DFT results

With r2SCAN+rVV10, we obtain for CuPd(110) on Y2SiO5(−111) (X2 oxyorthosilicate structure) an interfacial distance of 1.96 angstrom.
Calculations on Au(111) deposited on RhSi(110) with r2SCAN+rVV10 yield an interfacial distance of 1.75 angstrom.
With r2SCAN+rVV10, we obtain for Ir(001) deposited on LiCl(110) an interfacial distance of 2.32 angstrom.
With r2SCAN+rVV10, we obtain for Pt(001) deposited on MoO₃(100) an interfacial distance of 1.87 angstrom.